Calculated properties

With PBEsol+DMFT, we obtain for a neutral Mn-on-V antisite (8-fold site) in V3WMn4 [Pmmm] (32-atom cell) a largest long-lived d-shell local moment in the paramagnetic state of 2.755 Bohr magnetons and a largest equal-time local magnetic moment of any d shell of 3.145 Bohr magnetons.
Calculations on Mn2Fe3Ga3 [Pmmm] with PBEsol+DMFT yield a largest long-lived d-shell local moment in the paramagnetic state of 2.799 Bohr magnetons and a largest equal-time local magnetic moment of any d shell of 3.154 Bohr magnetons.
With PBEsol+DMFT, we obtain for Fe6Al2PN [C2/m] a largest long-lived d-shell local moment in the paramagnetic state of 1.705 Bohr magnetons, a largest equal-time local magnetic moment of any d shell of 2.326 Bohr magnetons and a QP mass enhancement of 3.459.
With PBEsol+DMFT, we obtain for Cs4CrGeBr12 [R-3m] (uniaxial strain ∥ [0001]: -3%) a largest long-lived d-shell local moment in the paramagnetic state of 2.996 Bohr magnetons and a largest equal-time local magnetic moment of any d shell of 3.251 Bohr magnetons.